- Ga2ZnZr (space group P4/mmm): PBEsol orientation-averaged ρλ product 13.86 10⁻¹⁶ Ω m², bulk resistivity × MFP, basal plane 14.05 10⁻¹⁶ Ω m², ρλ along the c-axis 13.49 10⁻¹⁶ Ω m², Hill-averaged Poisson ratio 0.238, speed of sound (longitudinal, polycrystalline) 5.260 km s⁻¹, transverse elastic wave velocity in the polycrystal 3.083 km s⁻¹